Calculated properties

When Ag₂InAlSe₄ (I4̄, tetragonal) is calculated with r2SCAN+rVV10, the volume of the conventional unit cell is 414.4 Å³ and the number of atoms in the cell is 16.

We ran CHGNet 0.3.0 (machine-learned potential) on Cu₃TaS₂Te₂ (Cmm2, orthorhombic) and found that its volume of the conventional unit cell is 376.8 Å³ and its number of formula units Z is 2.

We ran r²SCAN on BaThW₄Si₄C₂ (P4/mmm, tetragonal) and found that its volume of the conventional unit cell (Z = 1) is 201.6 Å³ and its volume per atom is 16.80 Å³.

We ran GGA-PBEsol on Ti₂WAl₉ (Fmmm, orthorhombic) and found that its volume of the conventional unit cell (Z = 4) is 730.5 Å³.

When Ba3BiO5 (P21/c) is calculated with r2SCAN+rVV10, the volume of the conventional unit cell (Z = 4) is 699.5 Å³.

When InAlSeTe (Pm, monoclinic) is calculated with DFT-LDA, the volume of the conventional unit cell is 231.5 Å³ and the number of formula units Z is 2.

We ran PET-OMat-S (machine-learned potential) on InMnSn (P4/nmm) and found that its volume of the conventional unit cell is 127.7 Å³, its number of atoms in the cell is 6 and its volume per atom is 21.28 Å³.

When NbV₄Ir (F4̄3m, cubic) is calculated with optPBE-vdW, the volume of the conventional unit cell (Z = 4) is 345.2 Å³.

We ran r²SCAN on CuPS (Pnma, orthorhombic) and found that its volume of the conventional unit cell is 207.6 Å³ and its number of formula units Z is 4.

When NbS₂ (R3̄m, rhombohedral) is calculated with r2SCAN+rVV10, the volume of the conventional unit cell (hexagonal axes) is 191.6 Å³ and the number of formula units Z is 3.

When PuPt₂ (Fd3̄m, cubic) is calculated with r²SCAN, the volume of the conventional unit cell (24 atoms) is 457.2 Å³ and the volume per atom is 19.05 Å³.

We ran SCAN on GaAlP₂ (P3m1, trigonal) and found that its volume of the conventional unit cell is 82.01 Å³ and its number of atoms in the cell is 4.